Simulation summary

filled skutterudite SrFe4Sb12 by r2SCAN => Sr 4d contribution to N(EF) in states per eV per Sr atom 0.19, Fe 3d contribution to N(EF) in states per eV per Fe atom 0.64, Sb 5s contribution to N(EF) in states per eV per Sb atom 0.017, Sb 5p contribution to N(EF) in states per eV per Sb atom 0.12
MgIn2SnAs4 (I-4) by r²SCAN+rVV10 => V/N 28 Å^3/atom
SrCa2P2 (P-3m1) by r²SCAN+rVV10 => average partial charge on strontium by Bader partitioning 1.45 e, average partial charge on calcium by Bader partitioning 1.39 e, average partial charge on phosphorus by Bader partitioning -2.12 e
Mg2Cd2S3Se (C2) by HSE06 => E_f -1.1 eV/atom
C15 NpIr2 by r2SCAN => interband contribution to ε2 at 3 eV 18, interband contribution to ε2 at 5 eV 9.8
Sr4Au9In13 (P-6m2) by r2SCAN => number of 5d electrons per gold atom in filled states 9.6, occupied Au 5d band center relative to the Fermi level -4.97 eV, number of 5s electrons per indium atom in filled states 1.3, occupied In 5s band center relative to the Fermi level -5.55 eV, number of 5p electrons per indium atom in filled states 2.3, occupied In 5p band center relative to the Fermi level -3.22 eV
Cr6CN2 (P-31m) by r2SCAN => logarithmic derivative of the magnetic moment with respect to volume 2.05, B 170 GPa
Co2C (Pnnm), -2.4% uniaxial strain along [100] by HSE06 => calculated band gap 0.0 eV
Cs2PbCl6(110) [Fm-3m] grown on GeTe(11-20) [R3m] by r²SCAN+rVV10 with HSE06 band edges => band offset VBM(film) − VBM(substrate) -2.79 eV, band offset CBM(film) − CBM(substrate) -1.08 eV
BiSb2Se5 (C2/m), no spin by r²SCAN+rVV10 => V/N 28 Å^3/atom
Ru2HfSi (Fm-3m), B_{Si} center, in the growth that favours it most by r²SCAN with HSE06 band edges => E_form (EF at midgap) 2.10 eV
Cu2ZnSiS4(010) [Pmn2_1]/MoO3(100) [Pnma] by r²SCAN+rVV10 => work of separation 0.279 J/m2, shortest film–substrate distance 2.94 Å, interfacial dipole -1.40 eV
rock-salt AgBr by HSE06+D3 => isotropic modulus of rigidity 11.5 GPa, orientation-averaged Young's modulus 32.0 GPa, polycrystalline Poisson's ratio ν 0.389, single-crystal elastic constant C11 76.7 GPa, single-crystal elastic constant C12 33.9 GPa, single-crystal elastic constant C13 33.9 GPa; vs experiment: shear modulus 8.7 GPa (isotropic-solid value), Young's modulus 25.3 GPa, Poisson's ratio 0.397 (NaCl type, polycrystal, Voigt average from single-crystal elastic constants), C11 56.1 GPa (NaCl type, single crystal, 300 K, adiabatic), C12 33 GPa (single crystal, 293 K, ultrasonic)
Mg4Pt5Al (P4/mmm), Ga_{Al} center, 1 in 4 by PET-OMat-S (machine-learned potential) => substitution energy 1.0 eV
Ta2Cr3Cu (P6_3/mmc) by r2SCAN => shear modulus G 82.0 GPa, modulus of elasticity 216 GPa, transverse contraction ratio 0.31, density 11.8 g/cc, B 190 GPa, universal anisotropy 0.23
CsPbTaO4 (P2_1/m) by r²SCAN+rVV10 shifted to the HSE06 gap => direct-transition absorption onset at α = 1 × 10⁴ cm⁻¹ 4.39 eV, calculated absorption edge offset above Eg 0.14 eV, direct-transition absorption onset at α = 10 × 10⁴ cm⁻¹ 5.05 eV, α at 589 nm (direct transitions only) 0.00 per μm, theoretical maximum power conversion efficiency of a 0.5 μm thick solar cell from direct absorption 0.0 %